Calculated properties

compound; symmetry; system; theory; remark; result
Ga3Y8Te4Se; No. 166; -; r²SCAN+rVV10; -; "gallium electric field gradient (Vzz) 6.81 ×10²¹ V/m²; gallium electric field gradient (EFG) asymmetry parameter 0.49; Ga NQCC (absolute value) 28.2 MHz; position of the highest-frequency peak in the gallium NQR spectrum 14.6 MHz; selenium electric field gradient (Vzz) 3.08 ×10²¹ V/m²; selenium electric field gradient (EFG) asymmetry parameter 0.00"
(001)-oriented SrLiP3O9 surface; No. 2; O-terminated, with O and Sr beneath; DFT-r2SCAN; -; vertical relaxation of surface oxygen (negative towards the centre of the slab) 0.15 Å
C2H10N2OS3W; No. 14; -; r²SCAN+rVV10; -; "number of electrons in occupied 2p states per C atom 2.9; normalized first moment of the occupied C 2p projected density of states about the VBM -6.04 eV; number of electrons in occupied 2p states per O atom 4.8; normalized first moment of the occupied O 2p projected density of states about the VBM -3.33 eV; number of electrons in occupied 3p states per S atom 4.7; normalized first moment of the occupied S 3p projected density of states about the VBM -1.45 eV"
Gd2CaO4; No. 227; -; DFT-r2SCAN; -; enthalpy of formation -3.50 eV/atom
Bi6ZnNa; No. 11; -; DFT-r2SCAN; -; magnetic moment 0.00 μB/atom
ZnPtLaGe2; No. 129; -; DFT-r2SCAN; -; bulk modulus B0 102 GPa
NaCaSiO3(OH); P21; P on Si's site, in the growth that favours it most; r²SCAN with HSE06 band edges; -; ΔHf (EF = E_VBM + Eg/2) 0.70 eV
Pb2Cd2CaSr; No. 156; -; DFT-r2SCAN; -; "4d-projected local density of states at the Fermi level per eV per strontium atom 0.11; 3d-projected local density of states at the Fermi level per eV per calcium atom 0.077; 4d-projected local density of states at the Fermi level per eV per cadmium atom 0.003; 6s-projected local density of states at the Fermi level per eV per lead atom 0.009; 6p-projected local density of states at the Fermi level per eV per lead atom 0.090"
Sc6Zr3SO2; C2/m; -; DFT-HSE06; -; computed band-gap energy 0.00 eV
Ru2V2Y; No. 139; -; DFT-r2SCAN; -; "real part ε1 of the complex permittivity for 633 nm light 8.0; Im(ε) at 633 nm 19"
C38H52N2O2; No. 2; -; r²SCAN+D4; doubtful: it includes the strain energy of another functional's geometry; enthalpy of formation -0.16 eV/atom
chalcopyrite BeSnAs2; I-42d; -; DFT-r2SCAN; -; ion-clamped dielectric constant (r²SCAN) 11.21